Computed values

formula, symmetry, method, result
Sr2MnCrN4, Pmmn, r²SCAN, average net Bader charge per Sr atom 1.50 e; average net Bader charge per Mn atom 1.25 e; average net Bader charge per Cr atom 1.75 e; average net Bader charge per N atom -1.50 e
Pb2UO2(PO4)2, P-1, r²SCAN, average net Bader charge per Pb atom 1.54 e; average net Bader charge per U atom 3.10 e; average net Bader charge per P atom 3.87 e; average net Bader charge per O atom -1.39 e
Ca2Pd2Au, C2/c, r²SCAN, average net Bader charge per Ca atom 1.38 e; average net Bader charge per Pd atom -0.88 e; average net Bader charge per Au atom -1.00 e
MnZn6Ga, Amm2, r²SCAN, average net Bader charge per Mn atom 0.44 e; average net Bader charge per Zn atom -0.04 e; average net Bader charge per Ga atom -0.21 e
CaPd3, R-3m, r²SCAN, average net Bader charge per Ca atom 1.41 e; average net Bader charge per Pd atom -0.47 e
Mn4Co3Ni, I4/mmm, r²SCAN, average net Bader charge per Mn atom 0.51 e; average net Bader charge per Co atom -0.47 e; average net Bader charge per Ni atom -0.60 e
Li4Sc3InS8, R-3m, r²SCAN, average net Bader charge per Li atom 0.91 e; average net Bader charge per Sc atom 1.89 e; average net Bader charge per In atom 1.47 e; average net Bader charge per S atom -1.35 e
TlIn5Se7, P2_1/m, r²SCAN+rVV10, average net Bader charge per Tl atom 0.60 e; average net Bader charge per In atom 1.08 e; average net Bader charge per Se atom -0.86 e
RbTlGeSeS2, C2/m, r²SCAN+rVV10, average net Bader charge per Rb atom 0.83 e; average net Bader charge per Tl atom 0.58 e; average net Bader charge per Ge atom 1.29 e; average net Bader charge per Se atom -0.81 e; average net Bader charge per S atom -0.95 e
CaY2Ir9, R-3m, r²SCAN, average net Bader charge per Ca atom 1.43 e; average net Bader charge per Y atom 1.79 e; average net Bader charge per Ir atom -0.56 e
C7H12N4O5, P2_1, r²SCAN+rVV10, average net Bader charge per C atom 0.69 e; average net Bader charge per H atom 0.24 e; average net Bader charge per O atom -1.19 e; average net Bader charge per N atom -0.44 e
CoGeTeO6, P-31c, r²SCAN+U, average net Bader charge per Co atom 1.51 e; average net Bader charge per Ge atom 2.54 e; average net Bader charge per Te atom 3.43 e; average net Bader charge per O atom -1.25 e
K3GeSe3, C2/m, r²SCAN+rVV10, average net Bader charge per K atom 0.81 e; average net Bader charge per Ge atom 0.78 e; average net Bader charge per Se atom -1.06 e
TlBiSe2, R-3m, r²SCAN+rVV10, average net Bader charge per Tl atom 0.55 e; average net Bader charge per Bi atom 1.14 e; average net Bader charge per Se atom -0.85 e
Sc2AlCrS6, R3, r²SCAN, average net Bader charge per Sc atom 1.89 e; average net Bader charge per Al atom 2.35 e; average net Bader charge per Cr atom 1.43 e; average net Bader charge per S atom -1.26 e
C8H8Br2Pt, P2_1/c, r²SCAN+rVV10, average net Bader charge per Pt atom 0.51 e; average net Bader charge per C atom -0.06 e; average net Bader charge per H atom 0.10 e; average net Bader charge per Br atom -0.42 e